First-principles data

Q: What does r2SCAN give for Sr3CaBi2O9 (P-1)?
A: The bulk modulus divided by modulus of rigidity is 2.11, the longitudinal speed of sound is 5.31 km/s, the transverse sound velocity is 2.86 km/s, the average elastic wave velocity v_m is 3.19 km/s, the Debye characteristic temperature is 387 K and the minimum lattice contribution to the thermal conductivity is 1.0 W/mK.

Q: What does r2SCAN give for tetragonal Sr2Ca2P2O (I4/mmm, tetragonal)?
A: The bulk modulus divided by modulus of rigidity is 1.35, the longitudinal speed of sound is 6.02 km/s, the transverse sound velocity is 3.68 km/s, the average elastic wave velocity v_m is 4.06 km/s, the Debye characteristic temperature is 422 K and the minimum lattice contribution to the thermal conductivity is 0.91 W/mK.